RaPbTeO6 in P312; DFT-HSE06; unit-cell edge length a 5.491 Å; c 5.909 Å; crystallographic density Dx 7.068 g/cm3; mean nearest-neighbour distance 2.054 Å; shortest interatomic contact 1.933 Å
CaAgScS3 in P21/m, Sc vacancy, in the growth that favours it most; r²SCAN with HSE06 band edges (remark: further charges may be stable); E_form (EF at midgap) -0.51 eV